Calculated properties

orthorhombic Mn₂InB₂ (Cmmm) | DFT-PBEsol | volume of the unit cell 102.2 Å³ | number of formula units Z 2
orthorhombic Mg₅Rh₆Si (Cmmm) | DFT-PBEsol | volume of the unit cell 341.4 Å³ | number of atoms in the cell 24
orthorhombic manganese(III) oxide hydroxide (Pna2₁) | r2SCAN+rVV10 | volume of the unit cell 129.9 Å³ | number of atoms in the cell 16
tetragonal Pd₄SiGe₃ (I4mm) | WC | volume of the unit cell (16 atoms) 244.5 Å³
monoclinic PdN₆H₁₂O₄ (C2/m) | rev-vdW-DF2 (remark: doubtful: two programs disagree under rev-vdW-DF2) | volume of the unit cell (46 atoms) 400.4 Å³
orthorhombic KLiO (Cmce) | DFT (LDA) | volume of the unit cell 326.9 Å³ | number of formula units Z 8 | volume per atom 13.62 Å³
Rh6InGa5 (Cmmm) | DFT-r2SCAN | volume of the unit cell (24 atoms) 337.2 Å³ | volume per atom 14.05 Å³
tetragonal manganese(II) chromate (I4₁md) | r2SCAN+rVV10 | volume of the unit cell (Z = 4) 222.0 Å³
Cs2N3Br (P4/mbm) | SevenNet-0 (machine-learned potential) | volume of the unit cell 356.1 Å³ | number of formula units Z 2
α-europium(II) metaborate | DFT-r2SCAN | volume of the unit cell 341.6 Å³ | number of atoms in the cell 28 | volume per atom 12.20 Å³
orthorhombic tritantalum pentanitride (Cmcm) | DFT-PBEsol | volume of the unit cell 406.7 Å³ | number of formula units Z 4
thortveitite-type cadmium diarsenate (C2/m) | DFT-PBE | volume of the unit cell 319.0 Å³ | number of atoms in the cell 22
monoclinic HfTaNiP (P2₁/m) | DFT-r2SCAN | volume of the unit cell (8 atoms) 120.8 Å³
CsNaF2 (R-3m) | PET-OMAD-S+D3(BJ) (machine-learned potential) | volume of the unit cell (hexagonal axes) 215.1 Å³ | number of atoms in the cell 12
A15 triniobium germanide | PET-OMat-S (machine-learned potential) | volume of the unit cell (8 atoms) 138.3 Å³
hexagonal Nb₄SiSe₈ (P6₃mc) | r2SCAN+rVV10 | volume of the unit cell (Z = 2) 543.4 Å³ | volume per atom 20.90 Å³